Calculations on PbZrO3 (space group Cm, monoclinic) with r2SCAN yield a phonon contribution to the entropy (T = 50 K) of 21.0 J/(mol K), a phonon contribution to the entropy (T = 100 K) of 49.5 J/(mol K), a phonon contribution to the entropy (T = 200 K) of 100.0 J/(mol K), a phonon contribution to the entropy (T = 298 K) of 139.0 J/(mol K), a phonon contribution to the entropy (T = 600 K) of 217.5 J/(mol K) and a phonon contribution to the entropy (T = 1000 K) of 279.5 J/(mol K).

With r2SCAN, we obtain for CsK2AuO2 (space group Pnma, orthorhombic) a phonon contribution to the entropy (T = 50 K) of 41.4 J/(mol K), a phonon contribution to the entropy (T = 100 K) of 97.8 J/(mol K), a phonon contribution to the entropy (T = 200 K) of 177.6 J/(mol K), a phonon contribution to the entropy (T = 298 K) of 231.0 J/(mol K), a phonon contribution to the entropy (T = 600 K) of 330.6 J/(mol K) and a phonon contribution to the entropy (T = 1000 K) of 405.6 J/(mol K).

Calculations on CsGaS2-mC16 (space group C2/c) with r2SCAN+rVV10 yield a phonon contribution to the entropy (T = 50 K) of 30.4 J/(mol K), a phonon contribution to the entropy (T = 100 K) of 65.6 J/(mol K), a phonon contribution to the entropy (T = 200 K) of 117.2 J/(mol K), a phonon contribution to the entropy (T = 298 K) of 152.8 J/(mol K), a phonon contribution to the entropy (T = 600 K) of 219.2 J/(mol K) and a phonon contribution to the entropy (T = 1000 K) of 269.6 J/(mol K).

Calculations on Ba5Sb3F (space group I4/mcm) with r2SCAN+rVV10 yield a phonon contribution to the entropy (T = 50 K) of 96.3 J/(mol K), a phonon contribution to the entropy (T = 100 K) of 210.6 J/(mol K), a phonon contribution to the entropy (T = 200 K) of 351.9 J/(mol K), a phonon contribution to the entropy (T = 298 K) of 438.3 J/(mol K), a phonon contribution to the entropy (T = 600 K) of 594.0 J/(mol K) and a phonon contribution to the entropy (T = 1000 K) of 708.3 J/(mol K).

With r2SCAN+rVV10, we obtain for C5H9N2NaO6 (space group P-1, triclinic) a phonon contribution to the entropy (T = 50 K) of 34 J/(mol K), a phonon contribution to the entropy (T = 100 K) of 97 J/(mol K), a phonon contribution to the entropy (T = 200 K) of 209 J/(mol K), a phonon contribution to the entropy (T = 298 K) of 301 J/(mol K), a phonon contribution to the entropy (T = 600 K) of 529 J/(mol K) and a phonon contribution to the entropy (T = 1000 K) of 748 J/(mol K).

With r2SCAN, we obtain for La2MgPdO6 (space group R-3, rhombohedral) a phonon contribution to the entropy (T = 50 K) of 17 J/(mol K), a phonon contribution to the entropy (T = 100 K) of 59 J/(mol K), a phonon contribution to the entropy (T = 200 K) of 144 J/(mol K), a phonon contribution to the entropy (T = 298 K) of 216 J/(mol K), a phonon contribution to the entropy (T = 600 K) of 369 J/(mol K) and a phonon contribution to the entropy (T = 1000 K) of 491 J/(mol K).

With r2SCAN, we obtain for In2Ir2O7 (space group Fd-3m) a phonon contribution to the entropy (T = 50 K) of 19 J/(mol K), a phonon contribution to the entropy (T = 100 K) of 67 J/(mol K), a phonon contribution to the entropy (T = 200 K) of 162 J/(mol K), a phonon contribution to the entropy (T = 298 K) of 239 J/(mol K), a phonon contribution to the entropy (T = 600 K) of 405 J/(mol K) and a phonon contribution to the entropy (T = 1000 K) of 538 J/(mol K).

With r2SCAN, we obtain for β-Li3TaO4 a phonon contribution to the entropy (T = 50 K) of 6.4 J/(mol K), a phonon contribution to the entropy (T = 100 K) of 25.6 J/(mol K), a phonon contribution to the entropy (T = 200 K) of 82.4 J/(mol K), a phonon contribution to the entropy (T = 298 K) of 135.2 J/(mol K), a phonon contribution to the entropy (T = 600 K) of 253.6 J/(mol K) and a phonon contribution to the entropy (T = 1000 K) of 350.4 J/(mol K).